Within DFT-r2SCAN, B$_3$CLa$_2$ (Imm2, #44) is found to have a lowest zone-center optical phonon frequency (negative if imaginary) of 82.85 cm⁻¹. Within r²SCAN+D3(BJ), VO2 (P63mc) is found to have a lowest zone-center optical phonon frequency (negative if imaginary) of -526.9 cm⁻¹. Within r²SCAN+rVV10, HgGeS (P3m1) (-1.2% biaxial strain in the (0001) plane) is found to have a lowest zone-center optical phonon frequency (negative if imaginary) of 20.80 cm⁻¹. Lu2AsBi (R-3m) (on the lattice of La2AsBi) was studied in MACE-MPA-0 (machine-learned potential), where its lowest zone-center optical phonon frequency (negative if imaginary) equals 48.93 cm⁻¹.